Crystal & Space group & System & experiment & Functional & Remark & Magnetization M [Bohr magnetons per atom] \\
\hline
Y2ScNi & Imm2 & - & - & r²SCAN & - & 0.00 \\
MnNi6Ga & P4/mmm & -1.6% uniaxial strain along [001] & - & GGA-PBEsol & - & 0.63 \\
CrFePt2 & C2/m, #12 & - & - & TM & doubtful & 0.60 \\
PdAl$_{35}$N$_{36}$ & P3m1, trigonal & - & - & r²SCAN & - & 0.00 \\
Mg$_{2}$CdZn$_{2}$S$_{5}$ & Cmc2$_{1}$, orthorhombic & - & - & r²SCAN & - & 0.00 \\
Na$_{2}$ReCl$_{6}$ & R$\bar{3}$, rhombohedral & - & - & r2SCAN+rVV10 & - & 0.00 \\
Bi$_{7}$VSb$_{24}$Se$_{48}$ & Cm, monoclinic & - & - & r2SCAN+rVV10 & the magnetic order is undecided & 0.03 \\
LiHg$_{2}$AlO$_{4}$ & Pma2, orthorhombic & - & - & r²SCAN & - & 0.00 \\
Heusler TiCo$_{2}$Sn & - & - & saturation moment per atom = 0.472 μB (Heusler, L2_1) & WC & - & 0.47 \\
zinc-blende aluminum arsenide & - & - & - & HSE06+D3 & - & 0.00 \\
Ti8CN2 & C2/m & - & - & r²SCAN & - & 0.00 \\
AcFePtO$_{6}$ & P312, trigonal & - & - & r2SCAN+U & - & 0.00 \\
Gd$_{4}$GaSbS$_{9}$ & Aea2, orthorhombic & - & - & HSE06 & in its own antiferromagnetic order & 0.00 \\
Ti$_{3}$VCrN$_{5}$ & R3m, rhombohedral & +2% biaxial strain parallel to (0001) & - & MGGAC & - & 0.34 \\
K$_{2}$ZrOsO$_{6}$ & Fm$\bar{3}$m, cubic & - & - & r²SCAN & - & 0.00 \\
Ba$_{2}$UAs$_{3}$ & C2/m, monoclinic & - & - & r2SCAN+rVV10 & - & 0.00 \\
V$_{2}$CSe$_{2}$ & P$\bar{3}$m1, trigonal & - & - & r2SCAN+rVV10 & - & 0.00 \\
Cr3Si-type trimolybdenum silicide & - & - & - & r²SCAN & - & 0.00 \\
γ-copper(II) molybdate & P$\bar{1}$, triclinic & - & - & r²SCAN & - & 0.00 \\
NaLiGa$_{2}$Te$_{4}$ & I$\bar{4}$, tetragonal & - & - & r2SCAN+rVV10 & - & 0.00 \\
Na2TlMoF6 & P21/c & - & - & r2SCAN+U & - & 0.30 \\
Zr$_{3}$Ti$_{2}$Si$_{3}$ & P6$_{3}$/mcm, hexagonal & - & - & r²SCAN & - & 0.00 \\
NiPd$_{4}$Pt & C2/m, monoclinic & - & - & r²SCAN & - & 0.47 \\
Ni(OH)2 & Cm & - & - & r2SCAN+U & - & 0.00 \\